First-principles data

CaO by DFT-PBEsol -> unit-cell volume (Z = 4) 108.4 Å³, volume per atom 13.55 Å³
Bi2Sn3Sb6 (space group R-3m, #166) by r2SCAN+rVV10 -> unit-cell volume (hexagonal axes) 1013 Å³, number of atoms in the cell 33
Pb3SnNb2O9 (space group P4/mmm) by MACE-MPA-0 (machine-learned potential) -> unit-cell volume 210.1 Å³, number of atoms in the cell 15
Ga2AlTiO6 (space group R3, #146) by SevenNet-l3i5 (machine-learned potential) -> unit-cell volume (hexagonal axes, Z = 3) 298.9 Å³
HgIn2Se4 (space group I-42m) by DFT (r2SCAN) -> unit-cell volume (Z = 2) 407.8 Å³
AlGaS3 (space group R3c, #161) by PET-OMat-S (machine-learned potential) -> unit-cell volume (hexagonal axes) 543.4 Å³, number of atoms in the cell 30, volume per atom 18.11 Å³
Ir3Rh (space group P-6m2) by PET-OMat-S (machine-learned potential) -> unit-cell volume (4 atoms) 57.78 Å³
VB3 (space group R-3m, #166) by DFT-PBEsol -> unit-cell volume (hexagonal axes) 184.3 Å³, number of formula units Z 6, volume per atom 7.678 Å³
Ag3Mg4Ge (space group R-3m, #166) by DFT (r2SCAN) -> unit-cell volume (hexagonal axes, Z = 3) 435.8 Å³, volume per atom 18.16 Å³
GaInSbCl (space group P3m1, #156) by rev-vdW-DF2 -> unit-cell volume (Z = 2) 239.6 Å³
GaAlP2 (space group R3m) by MS2 -> unit-cell volume (hexagonal axes) 247.4 Å³, number of atoms in the cell 12
AgNa5F6 (space group P2/m, #10) by DFT-PBE -> unit-cell volume (Z = 1) 162.0 Å³, volume per atom 13.50 Å³
Li2CdO2 (space group P-4m2) by r2SCAN+D4 -> unit-cell volume 54.90 Å³, number of formula units Z 1, volume per atom 10.98 Å³
NaCdSb (space group Pnma) by DFT (r2SCAN) -> unit-cell volume (Z = 4) 323.2 Å³
BaYFe2O5 (space group P4/mmm) by DFT-PBEsol -> unit-cell volume (Z = 1) 107.7 Å³
Zr2HfGeO8 (space group Amm2, #38) by DFT-PBEsol -> unit-cell volume (Z = 2) 259.7 Å³
LaSbO4 (space group Pbcn) by DFT-PBEsol -> unit-cell volume 359.5 Å³, number of atoms in the cell 24
SnHfS2Se2 (space group P3m1, #156) by PBE+D3(BJ) -> unit-cell volume 142.4 Å³, number of atoms in the cell 6, volume per atom 23.73 Å³
Co3Cu (space group P-6m2) by DFT (r2SCAN) -> unit-cell volume 43.69 Å³, number of atoms in the cell 4, volume per atom 10.92 Å³
Fe2Ba4S4I5 (space group I4/m, #87) by r2SCAN+rVV10 -> unit-cell volume (30 atoms) 973.2 Å³
GaMn3C (space group Pm-3m, #221) by DFT (r2SCAN) -> unit-cell volume 63.20 Å³, number of formula units Z 1
OsRbSbO6 (space group Imma, #74) by DFT (r2SCAN) -> unit-cell volume (Z = 4) 529.6 Å³, volume per atom 14.71 Å³
Ag2MgCa3 (space group P4/mmm, #123) by DFT-PBEsol -> unit-cell volume (Z = 1) 157.0 Å³
Ta2LiKO6 (space group R3, #146) by DFT-PBEsol -> unit-cell volume (hexagonal axes) 369.4 Å³, number of formula units Z 3
InPdLu (space group P-62m, #189) by DFT (r2SCAN) -> unit-cell volume (Z = 3) 186.5 Å³
CaSe (space group P6_3/mmc, #194) by PET-OMAD-S (machine-learned potential) -> unit-cell volume (4 atoms) 124.1 Å³
PbTe (space group P63/mmc) by MACE-MPA-0 (machine-learned potential) -> unit-cell volume (4 atoms) 178.0 Å³
Al2AgLiSe4 (space group I-4, #82) by r2SCAN+rVV10 -> unit-cell volume 377.0 Å³, number of formula units Z 2
Y2SH4 (space group R-3m) by HSEsol -> unit-cell volume (hexagonal axes, 21 atoms) 241.4 Å³, volume per atom 11.50 Å³
Bi2Ca3Li3Sb (space group P-62m, #189) by r2SCAN+rVV10 -> unit-cell volume 231.8 Å³, number of atoms in the cell 9
VCuBr4 (space group P-1, #2) by r2SCAN+U+rVV10 -> unit-cell volume (Z = 2) 299.2 Å³, volume per atom 24.93 Å³
Ta5HfC3 (space group P31m, #157) by DFT (r2SCAN) -> unit-cell volume 127.4 Å³, number of atoms in the cell 9, volume per atom 14.16 Å³